First-principles data

| crystal | space group | theory | energy of the self-trapped electron level below the conduction band edge [eV] | energy gain on self-trapping of an excess electron [eV] | electron self-trapping energy at a metal or metalloid site [eV] |
|---|---|---|---|---|---|
| Sr5Ta4O15 | P-3m1 | DFT (r2SCAN) | 0.98 | 0.33 | 0.33 |